DFT results

Calculations on Ga7Al4As11 (space group Imm2) (light: lamp, lifetime: 1, gap: HSE06, bands: semilocal) with HSE06, with r2SCAN's spin-orbit correction yield a calculated band gap in the cell of 1.75 eV.
With r²SCAN, we obtain for Nb3NiS6 (space group P6322) a permittivity at 633 nm (ε1) of 12 and a permittivity at 633 nm (ε2) of 3.3.
With r²SCAN, we obtain for zeolite Li-A(BW) (LiAlSiO4·H2O) a calculated least direct gap of 5.60 eV.
Calculations on aluminum substituting for zinc in wurtzite-kesterite Cu2S4SiZn with HSE yield a transition level above valence band (+1/-1) of 2.47 eV and a transition level below conduction band (+1/-1) of 0.58 eV.